amorphous Si0.8La0.2O1.9 in contact with GaN | r²SCAN with hybrid band edges (remark: a learned potential made the glass) | hole injection barrier: 1.656 eV
GeS2 in I4/mcm | PET-OMat-S (machine-learned potential) | formation enthalpy: 0.00 eV per atom; vs lab value: GeS2 (phase not stated): formation enthalpy -0.4332 eV/atom (298 K)